Calculated properties

Within r2SCAN, Y2CuAs2 (space group #194) is found to have an occupied As 4p band center relative to the Fermi level of -3.46 eV.
Ga4BiAs3 (space group Amm2) was studied in r2SCAN+rVV10, where its occupied Bi 6p band center relative to the Fermi level equals -3.02 eV, its As 4s orbital occupancy per atom equals 1.5, its occupied As 4s band center relative to the Fermi level equals -11.74 eV, its As 4p orbital occupancy per atom equals 3.6 and its occupied As 4p band center relative to the Fermi level equals -3.83 eV.